Calculated properties

Cu1 La1 Pb1 in P63/mmc by r²SCAN → unit cell volume (6 atoms) 155.3 Å³
Y3ScO6 in Pm by r²SCAN → unit cell volume 393.3 Å³, number of formula units Z 3
YVB4 in Cmmm by r²SCAN → unit cell volume 240.0 Å³, number of formula units Z 4
Ca1 Cl1 Cs2 I3 in Immm by GGA-PBEsol → unit cell volume 621.3 Å³, number of formula units Z 2
As4 Cd3 Cs2 Ge1 in C222 by r²SCAN+rVV10 → unit cell volume 573.8 Å³, number of atoms in the cell 20, volume per atom 28.69 Å³
Au1 Cs3 Mn2 O4 in Pmna by r²SCAN → unit cell volume (20 atoms) 598.6 Å³
MoPt2-type VPt2 by r²SCAN → unit cell volume 87.30 Å³, number of formula units Z 2
Bi2 Fe1 Hf1 O6 in P21/c by HSE → unit cell volume (20 atoms) 263.0 Å³
Ba1 O6 Sr1 V2 in P4/mmm by GGA-PBEsol → unit cell volume 115.4 Å³, number of formula units Z 1
Al4PAs3 in Pmm2 by r²SCAN+D3(BJ) → unit cell volume 176.3 Å³, number of atoms in the cell 8
Ba3 Cu1 Sr1 in P21/m by r²SCAN → unit cell volume (10 atoms) 503.1 Å³
Fe1 In2 S4 in I-4 by GGA-PBEsol → unit cell volume 326.2 Å³, number of formula units Z 2
B10 Tb3 V2 in P6/mmm by GGA-PBE → unit cell volume 153.3 Å³, number of atoms in the cell 15, volume per atom 10.22 Å³
C3 Hf2 Zr1 in I4/mmm by GGA-PBEsol → unit cell volume 148.7 Å³, number of atoms in the cell 12, volume per atom 12.39 Å³
GaBF4 in Pnma by r²SCAN → unit cell volume 335.5 Å³, number of atoms in the cell 24
B6 Nb3 Pd2 Rh4 in P1 by r²SCAN → unit cell volume 171.2 Å³, number of formula units Z 1
Li2 N9 Na1 in C2/m by GGA-PBEsol → unit cell volume 284.7 Å³, number of formula units Z 2
Co2 Pd1 Si2 in P3m1 by GGA-PBEsol → unit cell volume 132.4 Å³, number of formula units Z 2
B1 YN by PET-OMAD-S (machine-learned potential) → unit cell volume (Z = 4) 114.4 Å³
Al6 As4 In1 Sb3 in C2/m by r²SCAN → unit cell volume 591.7 Å³, number of formula units Z 2, volume per atom 21.13 Å³
LaNi2B2C in I4/mmm by SevenNet-0 (machine-learned potential) → unit cell volume (12 atoms) 141.5 Å³
Al6C3N2 in R-3m by r²SCAN → unit cell volume (hexagonal axes) 369.6 Å³, number of atoms in the cell 33
Co1 La1 Si2 in Cmcm by GGA-PBEsol → unit cell volume (16 atoms) 278.6 Å³
C5 Co5 Ge1 La6 in P-1 by r²SCAN → unit cell volume 589.2 Å³, number of formula units Z 2